Hg2SeTe (P-4m2)
functional: PET-OMat-S+D3(BJ) (machine-learned potential)
cell volume V: 129.2 Å³
number of formula units Z: 1
volume per atom: 32.31 Å³

Pd7Fe (Fm-3m)
functional: r2SCAN
volume of the unit cell (Z = 4): 470.1 Å³

CaYCuAs2 (P63mc)
functional: r2SCAN
cell volume: 219.2 Å³
number of atoms in the cell: 10

ordered ZnS0.6Te0.4 (R3m)
functional: r2SCAN
cell volume (hexagonal axes): 690.4 Å³
number of atoms in the cell: 30

half-Heusler FeZrTe
functional: r²SCAN+rVV10
cell volume V: 220.3 Å³
number of atoms in the cell: 12

FeGe3 (P-1)
functional: r2SCAN
cell volume V: 126.8 Å³
number of formula units Z: 2

Ga5AlN2Sb4 (P3m1)
functional: HISS
volume of the conventional unit cell: 268.7 Å³
number of formula units Z: 1

elemental bismuth-IV
functional: PBEsol
unit cell volume: 491.6 Å³
number of atoms in the cell: 16